- Co3Ni4Al7 (space group Pm, No. 6), Co_Ni^× center (site 1 of 4), 28-atom simulation cell, with respect to the elemental phases: r²SCAN+rVV10 (remark: doubtful: the cells may be in different spin or electronic states, so their differences needn't come from the stated change) formation energy E_f -0.29 eV
- Mg6VO8 (space group Fm-3m, No. 225): r²SCAN+U (remark: the magnetic order is undecided) net magnetization 0.07 μB/atom
- SrPd2SiAs (space group I4mm): r²SCAN volume per atom 19.0 Å³/atom
- Ti2Bi3Sb (space group Fmm2, No. 42): r²SCAN bulk modulus K 76 GPa